Computed values

r²SCAN gives LiYPt2Ga2 (space group P-3m1, no. 164) a highest NQR line (Ga) of 18.5 MHz.